1. MgCdY6Al4 [#123]: HSE12 electronic density of states near the Fermi level (within about 0.4 eV) 0.363 states/eV per atom
2. Y2Ni8SnGe [#71]: r²SCAN electronic density of states near the Fermi level (within about 0.4 eV) 0.709 states/eV per atom, maximum phonon frequency at Γ (simulation cell) 314.7 1/cm, ΔE_mix vs. Cmmm YNi4Sn and Cmmm YNi4Ge 6.932 meV per atom